DFT results

crystal & symmetry & method & remark & total magnetic moment per formula unit [μB] \\
\hline
K2Fe4O7 & P-31m & r2SCAN+U & - & 0.00 \\
Rb4PdSn4 & C2/c & DFT-PBE & - & 0.00 \\
Mo3OsPt2 & Pmma & DFT-PBEsol & - & 0.00 \\
VAuAl & P63/mmc & DFT-r2SCAN & - & 0.00 \\
RbFe2Cl2F5 & I4/mmm & r2SCAN+rVV10 & - & 0.00 \\
TaIrBe & Pnma & DFT-r2SCAN & - & 0.00 \\
AgZr7O16 & P1 & DFT-r2SCAN & the magnetic order is undecided & 1.00 \\
Sc3IrC4 & C2/m & DFT-r2SCAN & - & 0.00 \\